Simulation summary

compound	symmetry	theory	result
L21-Ni2TiAl	-	RPBE	cell volume V 210.4 Å³; number of formula units Z 4
orthorhombic AuCu2Mg	F222	HSE06 hybrid DFT	cell volume (16 atoms) 236.8 Å³
M-niobia	-	r2SCAN meta-GGA	unit cell volume 1592 Å³; number of formula units Z 16
GeMo2Si3N8	P3m1	r2SCAN meta-GGA	unit cell volume 151.5 Å³; number of atoms in the cell 14